Calculated properties

We ran r²SCAN+rVV10 with HSE06 band edges on Pmn21 Ag3PS4(010) on Fd-3m Si(111) and found that its hole barrier from Ag$_3$PS$_4$ into Si is -0.377 eV and its electron barrier from Si into Ag$_3$PS$_4$ is 0.803 eV.
We ran r2SCAN on the (110) facet of monoclinic BBaS$_3$ (#14) and found that its surface energy σ is 0.33 J/m².
We ran r²SCAN+U on monoclinic Co$_2$F$_8$MgSr (#10) and found that its modulus of rigidity is 30.9 GPa, its Young's modulus E is 80.2 GPa, its Poisson's coefficient ν is 0.30, its crystal density is 4.05 g/cm3, its bulk modulus is 61.9 GPa and its elastic anisotropy (universal index) is 3.1.
We ran DD-RSH-CAM on a Si dopant on an Al site in rhombohedral AlCdSbTe (#160) and found that its transition level ε(0/+1) measured from the VBM is 1.64 eV, its transition level ε(0/+1) measured down from the CBM is 0.34 eV and its transition level ε(−1/0) measured from the VBM is 1.82 eV.
We ran HSE06+SOC on p-type carriers in orthorhombic MoTe$_4$W (#35) and found that its highest power factor normalised by the relaxation time at 300 K is 6.3 ×10¹⁰ W/(m K² s), its highest power factor normalised by the relaxation time at 600 K is 14 ×10¹⁰ W/(m K² s) and its highest power factor normalised by the relaxation time at 900 K is 24 ×10¹⁰ W/(m K² s).
We ran HSE06 on hexagonal As$_2$Mg$_6$Mn (#189) (P-62m order with 50% unlike pairs) and found that its net spin moment is 0.47 μB per atom.
When monoclinic In$_2$Mg$_3$Sn$_3$ (#5) is calculated with r2SCAN, the V/N is 25.0 Å^3/atom.
We ran PBEsol on monoclinic Al$_2$CsRbS$_4$ (#5) (-3% uniaxial strain along [010]) and found that its V/N is 28.6 Å^3/atom.